DFT results

With DFT (r2SCAN), we obtain for kappa-Hf$_9$W$_4$Co a volume of the unit cell of 549.1 Å³ and a number of formula units Z of 2.
With DFT (LDA), we obtain for BaSr$_2$Sb$_2$ (P$\bar{3}$m1) a volume of the unit cell (Z = 1) of 188.5 Å³.
With HISS, we obtain for MgBiO$_3$ (R$\bar{3}$) a volume of the unit cell (hexagonal axes, Z = 6) of 392.4 Å³.
Calculations on Ba$_2$SnPbO$_6$ (Fm$\bar{3}$m) with DFT (PBEsol) yield a volume of the unit cell (Z = 4) of 593.3 Å³ and a volume per atom of 14.83 Å³.
Calculations on SrCa$_3$Ir$_2$Au$_2$In$_8$ (Cm) with DFT (r2SCAN) yield a volume of the unit cell of 752.3 Å³ and a number of formula units Z of 2.
Calculations on In6PBi4Sb (P3m1) with DFT (r2SCAN) yield a volume of the unit cell of 428.7 Å³, a number of formula units Z of 1 and a volume per atom of 35.72 Å³.
With DFT (r2SCAN), we obtain for La$_2$MnSb$_4$ (P$\bar{4}$m2) a volume of the unit cell of 207.3 Å³ and a number of atoms in the cell of 7.
With HSE06+D3, we obtain for manganese phosphorus trisulfide (C2/m) (remark: D3 may have made this false) a volume of the unit cell of 391.2 Å³ and a number of atoms in the cell of 20.
Calculations on MgCdZn$_2$O$_4$ (Pm) with DFT (PBEsol) yield a volume of the unit cell of 103.0 Å³, a number of atoms in the cell of 8 and a volume per atom of 12.87 Å³.
Calculations on C49 hafnium disilicide with DFT (PBEsol) yield a volume of the unit cell of 191.8 Å³ and a number of atoms in the cell of 12.
Calculations on FeV$_3$S$_6$ (P6$_3$22) with DFT (r2SCAN) yield a volume of the unit cell of 325.8 Å³ and a number of atoms in the cell of 20.
With DFT (r2SCAN), we obtain for CoRuAlSi (Pmmm) a volume of the unit cell (4 atoms) of 47.16 Å³.
With hybrid DFT (HSE06), we obtain for RaBaPb (Pnma) a volume of the unit cell of 572.3 Å³, a number of formula units Z of 4 and a volume per atom of 47.69 Å³.
Calculations on arsenopyrite-type RuSbTe (P2$_1$/c) with r2SCAN+rVV10 yield a volume of the unit cell of 264.6 Å³ and a number of formula units Z of 4.
Calculations on lithium magnesium nitride (P3m1) with DFT (r2SCAN) yield a volume of the unit cell (9 atoms) of 93.24 Å³.
Calculations on manganese(II) oxide (Cmc2$_1$) with DFT (PBEsol) yield a volume of the unit cell of 95.74 Å³ and a number of formula units Z of 4.
Calculations on Nb$_2$AgCl$_{12}$ (P$\bar{1}$) with HSE06+D3(BJ) yield a volume of the unit cell (Z = 1) of 372.8 Å³.
Calculations on ZrTi2N (Cmmm) with DFT (r2SCAN) yield a volume of the unit cell of 121.1 Å³ and a number of atoms in the cell of 8.
With PET-OMAD-S (machine-learned potential), we obtain for Ga5AlBi6 (No. 156) a volume of the unit cell of 380.5 Å³ and a number of atoms in the cell of 12.
With r2SCAN+rVV10, we obtain for Ge2Se3S (I41/acd) a volume of the unit cell (96 atoms) of 2577 Å³.
With DFT (PBEsol), we obtain for RuPtNiSi3 (R3m) a volume of the unit cell (hexagonal axes, Z = 3) of 260.7 Å³.
Calculations on beryllium oxide (F$\bar{4}$3m) with DFT (r2SCAN) yield a volume of the unit cell (Z = 4) of 54.72 Å³.
With MACE-MPA-0 (machine-learned potential), we obtain for In$_2$GaP$_2$As (P3m1) a volume of the unit cell (6 atoms) of 154.4 Å³.
Calculations on Rh$_3$Hg$_2$P (P4$_1$32) with DFT (PBEsol) yield a volume of the unit cell of 371.8 Å³ and a number of atoms in the cell of 24.